Computed values

HSE06 with spin–orbit coupling gives holes in BaMg2FeH8 [P-3m1] (remark: The holes are so heavy that they may hop rather than move in bands, which the calculation assumes) a maximum PF/τ at 300 K of 12 ×10¹⁰ W/(m K² s), a maximum PF/τ at 600 K of 14 ×10¹⁰ W/(m K² s) and a maximum PF/τ at 900 K of 15 ×10¹⁰ W/(m K² s).
r²SCAN with spin–orbit coupling predicts that free carriers (electrons) in Sr₃Al₂Si₂ [Immm] (remark: The undoped crystal's own electrons and holes change the coefficient by 10 μV/K or more up to 10²¹ per cm³ at 300 K, up to 10²¹ at 600 K and up to 10²¹ at 900 K, and the second set's often at heavier doping and lower temperature too. Those values hang on the overlap, and on giving electrons and holes the same relaxation time. r2SCAN can close a real gap. HSE06 gives these bands no gap) has a maximum PF/τ at 300 K of 0.036 ×10¹⁰ W/(m K² s), a maximum PF/τ at 600 K of 0.28 ×10¹⁰ W/(m K² s) and a maximum PF/τ at 900 K of 0.84 ×10¹⁰ W/(m K² s).